compound	symmetry	case	method	remark	conduction band minimum below the vacuum level [eV]
Ca3Ga2P4	C2/c	(110) face, outermost layer Ca, subsurface P, from the bulk band edges	HSE06	-	1.82
LN-type ZnTiO3	-	(11-20) face, outermost layer a half layer of O, subsurface a half layer of O and O, from the bulk band edges	HSE06	-	3.04
Ag2PdF4	-	(010) film, about 9 Å thick (on the ordered crystal's own axes), with H for the outermost F	BLYP	-	4.75
K2PdSe2	Immm	(011) face, outermost layer K, subsurface Se, from the bulk band edges	r²SCAN+rVV10	-	2.63
NaNdSe2	R-3m	(10-14) surface, ending in NaNdSe2 over NaNdSe2, from the bulk band edges	HSE06	4f levels left out	2.98